We ran HSEsol on zinc-blende InP [F-43m] and found that its Debye temperature is 312 K. Experiment gives it a Debye temperature of 321 K (zincblende, 300 K).
When CsCl-type TlBr [Pm-3m] is calculated with PBE0, the Debye temperature is 113 K. Measurements on it find a Debye temperature of 115 K (from elastic constants).